Computed values

compound & symmetry & method & remark & result & lab value \\
\hline
Ba₄ZnO & Cmcm & r2SCAN & - & energy above the ground-state hull 48 meV atom⁻¹; cohesion energy 3.03 eV/atom; DOS at E_F 0.57 per eV per atom; unrenormalised electronic heat capacity coefficient 8.10 mJ/(mol K²); calculated density 3.89 g/cm3 & - \\
ScMgZn4 & F-43m & r2SCAN & - & energy above the ground-state hull 37 meV atom⁻¹; cohesion energy 2.20 eV/atom; DOS at E_F 0.33 per eV per atom; unrenormalised electronic heat capacity coefficient 4.62 mJ/(mol K²); calculated density 5.61 g/cm3 & - \\
Au5Sn with Cu on 8 of 20 Au sites and Bi on 1 of 4 Sn sites & - & r2SCAN & it fails the test of stability & volume change on formation from the elements -3.65 %; formation enthalpy 0.00475 eV/atom; ΔE vs. competing phases 0.090 eV/atom & - \\
In₂SbAs & P4̄m2 & r2SCAN+rVV10 & - & heat capacity at 50 K and constant volume 41.6 J/(mol K); heat capacity at 100 K and constant volume 72.8 J/(mol K); heat capacity at 200 K and constant volume 91.2 J/(mol K); heat capacity at 298 K and constant volume 96.0 J/(mol K); heat capacity at 600 K and constant volume 98.8 J/(mol K); heat capacity at 1000 K and constant volume 99.6 J/(mol K) & - \\
PdSe & P42/mmc & PBEsol+DMFT & - & electronic specific heat coefficient 0.852 mJ/(mol K²) & - \\
Fe₃RhIr₆ & P2₁/m & r2SCAN & - & energy above the ground-state hull 42 meV atom⁻¹; cohesion energy 6.31 eV/atom; DOS at E_F 0.73 per eV per atom; unrenormalised electronic heat capacity coefficient 17.2 mJ/(mol K²); calculated density 17.39 g/cm3; formation energy E_f calculated with spin–orbit coupling (SOC) -0.101 eV/atom & - \\
Fe₃NiP₄ & Pm & r2SCAN, harmonic, at constant volume & - & harmonic vibrational heat capacity at 298 K calculated with r2SCAN 170.4 J/(mol K) & - \\
Sc₂Ni₂Sn & P4/mbm & r2SCAN & - & vib. entropy (50 K) 15.0 J/(mol K); vib. entropy (100 K) 56.5 J/(mol K); vib. entropy (200 K) 125.5 J/(mol K); vib. entropy (298 K) 171.5 J/(mol K); vib. entropy (600 K) 256.0 J/(mol K); vib. entropy (1000 K) 319.5 J/(mol K) & - \\
Zn₂TeS & P4̄m2 & r2SCAN & - & vib. entropy (50 K) 19.2 J/(mol K); vib. entropy (100 K) 52.4 J/(mol K); vib. entropy (200 K) 106.0 J/(mol K); vib. entropy (298 K) 142.0 J/(mol K); vib. entropy (600 K) 209.6 J/(mol K); vib. entropy (1000 K) 260.0 J/(mol K) & - \\
MgFe6Ge6 & P6/mmm & r2SCAN & - & vib. entropy (50 K) 23 J/(mol K); vib. entropy (100 K) 108 J/(mol K); vib. entropy (200 K) 270 J/(mol K); vib. entropy (298 K) 386 J/(mol K); vib. entropy (600 K) 604 J/(mol K); vib. entropy (1000 K) 768 J/(mol K) & - \\
dirubidium tetrachlorochromate (Rb2CrCl4) & I4/mmm & r2SCAN+U+rVV10 & - & energy above the ground-state hull 11 meV atom⁻¹; DOS at E_F 0.10 per eV per atom; unrenormalised electronic heat capacity coefficient 1.68 mJ/(mol K²); calculated density 3.06 g/cm3 & Rb2CrCl4 (phase not stated): density = 2.91 g/cm³ \\
WNi₃ & Pm3̄n & PBEsol+DMFT & - & electronic specific heat coefficient 1.632 mJ/(mol K²) & - \\
PtSn with 3/10 of the Pt sublattice occupied by Zn and 5/10 of the Sn sublattice by In & - & r2SCAN & it fails the test of stability & volume change on formation from the elements -2.00 %; formation enthalpy -0.4977 eV/atom; ΔE vs. competing phases 0.0694 eV/atom & - \\
amorphous Co69B18Zr13 & - & r2SCAN & a learned potential made the glass & vibrational entropy at 300 K 3.25 k_B per atom; zero-point vibrational energy (ZPVE) 45.5 meV atom⁻¹ & - \\
WRhIr & P21/m & r2SCAN & - & energy above the ground-state hull 41 meV atom⁻¹; cohesion energy 7.12 eV/atom; DOS at E_F 0.60 per eV per atom; unrenormalised electronic heat capacity coefficient 4.23 mJ/(mol K²); calculated density 18.34 g/cm3; formation energy E_f calculated with spin–orbit coupling (SOC) -0.272 eV/atom & - \\
YMg₂Ga₉ & P4/mmm & r2SCAN & - & energy above the ground-state hull 87 meV atom⁻¹; cohesion energy 2.95 eV/atom; DOS at E_F 0.37 per eV per atom; unrenormalised electronic heat capacity coefficient 10.3 mJ/(mol K²); calculated density 5.81 g/cm3 & - \\
D8₈ Mn₅Si₃ & - & r2SCAN+DMFT at 600 K with a fixed double counting & - & DMFT magnetic-ion character of the band-edge states (lesser of the two edge values, 0 if there is no gap or a broad band defines it) 0.00 %; electronic heat capacity coefficient by DMFT 74.4 mJ/(mol K²) & - \\
CrRuRhGe & F4̄3m & r2SCAN & - & energy above the ground-state hull 72 meV atom⁻¹; cohesion energy 5.08 eV/atom; DOS at E_F 0.81 per eV per atom; unrenormalised electronic heat capacity coefficient 7.64 mJ/(mol K²); calculated density 10.08 g/cm3 & - \\
Sc2TiZn6 & P6/mmm & r2SCAN & - & energy above the ground-state hull 30 meV atom⁻¹; cohesion energy 2.73 eV/atom; DOS at E_F 0.53 per eV per atom; unrenormalised electronic heat capacity coefficient 11.25 mJ/(mol K²); calculated density 5.99 g/cm3 & - \\
ScRh₄Sn₃ & I4/mmm & r2SCAN & - & energy above the ground-state hull 97 meV atom⁻¹; cohesion energy 5.06 eV/atom; DOS at E_F 0.52 per eV per atom; unrenormalised electronic heat capacity coefficient 9.84 mJ/(mol K²); calculated density 10.13 g/cm3; formation energy E_f calculated with spin–orbit coupling (SOC) -0.613 eV/atom & - \\
MgBe2Se3 & Cc & r2SCAN & - & minimum optical phonon frequency ω_min at the Γ point (imaginary modes negative) 81.37 cm⁻¹; average linear CTE at 300 K 7.029 ppm/°C; mode-averaged Grüneisen parameter at T = 300 K 0.815; heat capacity C_p at 300 K 127.38 J/(mol K); S(298.15 K) 150.42 J/(mol K) & - \\
BaSrPb & F-43m & r2SCAN & - & minimum optical phonon frequency ω_min at the Γ point (imaginary modes negative) 80.49 cm⁻¹; average linear CTE at 300 K 15.54 ppm/°C; mode-averaged Grüneisen parameter at T = 300 K 1.222; heat capacity C_p at 300 K 75.30 J/(mol K); S(298.15 K) 159.87 J/(mol K) & - \\
Ba₂Sc₂O₅ & Ima2 & r2SCAN & - & vib. entropy (50 K) 18.0 J/(mol K); vib. entropy (100 K) 62.1 J/(mol K); vib. entropy (200 K) 149.4 J/(mol K); vib. entropy (298 K) 217.8 J/(mol K); vib. entropy (600 K) 360.0 J/(mol K); vib. entropy (1000 K) 470.7 J/(mol K) & - \\
Ca₂LaMgN & P4/mmm & r2SCAN+rVV10 & - & energy above the ground-state hull 71 meV atom⁻¹; cohesion energy 3.66 eV/atom; DOS at E_F 0.44 per eV per atom; unrenormalised electronic heat capacity coefficient 5.15 mJ/(mol K²); calculated density 3.29 g/cm3 & - \\
Sr₂ZnGeSi₂ & Pmm2 & r2SCAN+rVV10, harmonic & - & r2SCAN ratio of the top to the bottom of the first phonon gap (1 if gapless) 1.17; r2SCAN ZPE 31.6 meV atom⁻¹; DFT (r2SCAN) vibrational entropy at T = 298 K 204.6 J/(mol K) & - \\
CaPd₂Al₅ & Immm & r2SCAN & - & energy above the ground-state hull 45 meV atom⁻¹; cohesion energy 4.18 eV/atom; DOS at E_F 0.29 per eV per atom; unrenormalised electronic heat capacity coefficient 5.52 mJ/(mol K²); calculated density 4.43 g/cm3 & - \\
ScHf₆N₈ & Fm3̄m & r2SCAN & - & heat capacity at 50 K and constant volume 51 J/(mol K); heat capacity at 100 K and constant volume 120 J/(mol K); heat capacity at 200 K and constant volume 225 J/(mol K); heat capacity at 298 K and constant volume 286 J/(mol K); heat capacity at 600 K and constant volume 348 J/(mol K); heat capacity at 1000 K and constant volume 364 J/(mol K) & - \\
La2Rh3Bi2 & I213 & r2SCAN & - & energy above the ground-state hull 0.0 meV atom⁻¹; cohesion energy 4.89 eV/atom; DOS at E_F 0.43 per eV per atom; unrenormalised electronic heat capacity coefficient 7.14 mJ/(mol K²); calculated density 9.65 g/cm3; formation energy E_f calculated with spin–orbit coupling (SOC) -0.754 eV/atom & - \\
ditantalum boride (Ta2B) & I4/mcm & r2SCAN & - & energy above the ground-state hull 33 meV atom⁻¹; cohesion energy 7.95 eV/atom; DOS at E_F 0.44 per eV per atom; unrenormalised electronic heat capacity coefficient 3.09 mJ/(mol K²); calculated density 15.19 g/cm3; formation energy E_f calculated with spin–orbit coupling (SOC) -0.593 eV/atom & Sommerfeld coefficient = 5.76 mJ/(mol K²) (traces of γ-TaB), density = 15.21 g/cm³ (tetragonal, theoretical density from lattice) \\
Ca₂Cu₃O₅ & Cmmm & PBEsol+DMFT & - & electronic specific heat coefficient 10.92 mJ/(mol K²) & - \\
TiPdPtGa & F4̄3m & r2SCAN & - & energy above the ground-state hull 53 meV atom⁻¹; cohesion energy 5.11 eV/atom; DOS at E_F 0.73 per eV per atom; unrenormalised electronic heat capacity coefficient 6.84 mJ/(mol K²); calculated density 11.55 g/cm3; formation energy E_f calculated with spin–orbit coupling (SOC) -0.772 eV/atom & - \\
AuAl with palladium occupying 5 out of 12 gold sites & - & r2SCAN & - & volume change on formation from the elements 1.26 %; formation enthalpy -0.584 eV/atom; ΔE vs. competing phases 0.041 eV/atom & - \\